Simulation summary

Calculations on MnPtS4 (C2/m) with r²SCAN+rVV10 (remark: may be too low, without LO-TO splitting) yield a maximum phonon frequency of 365 cm⁻¹.
With DFT (r2SCAN), we obtain for PdTe2 (Pa-3) a mean Pd Bader volume of 18.7 Å³ and a mean Te Bader volume of 27.7 Å³.
Calculations on a film of Mo2N(100) on Al4C3(0001) with r²SCAN+rVV10 with HSE06 band edges (remark: this method failed a lab check: a barrier's change between two metals on one substrate) yield a ΦBn of 0.61 eV and a ΦBp of 1.53 eV.
Calculations on CuCo2As2O8 (P-1) with r²SCAN+U yield a Co NQCC (absolute value) of 67.0 MHz, a max. NQR freq. (Co) of 14.2 MHz, a principal EFG component Vzz at the As site of -4.22 ×10²¹ V/m², an EFG asymmetry (As) of 0.16, an As NQCC (absolute value) of 31.7 MHz and a max. NQR freq. (As) of 15.9 MHz.
With DFT (r2SCAN), we obtain for DyBO3 (R-3c) a formation energy from the elements of -3.36 eV/atom.
With r²SCAN+SOC, we obtain for GeBrCl (P-1) a VB spin splitting of 0.00 meV, a linear-in-k valence-band spin-splitting parameter of 0.00 eV Å, a spin-orbit-induced spin splitting in the conduction band of 0.00 meV and a conduction-band spin-splitting coefficient α of 0.00 eV Å.
With DFT (r2SCAN), we obtain for barium lanthanum nitride (BaLaN) (P4/nmm) a formation energy from the elements of -0.87 eV/atom.
Calculations on ZnSb (P21/c) with r²SCAN+rVV10 yield an E_hull of 6 meV atom⁻¹, a crystal binding energy relative to isolated atoms of 2.29 eV/atom, a calculated density of 6.18 g/cc and a formation energy E_f calculated with spin–orbit coupling (SOC) of -0.048 eV/atom. In experiments on ZnSb (Pbca), the density is 6.383 g/cm³ and the formation enthalpy is -3.6 kcal/mol, or -0.0781 eV/atom (298 K).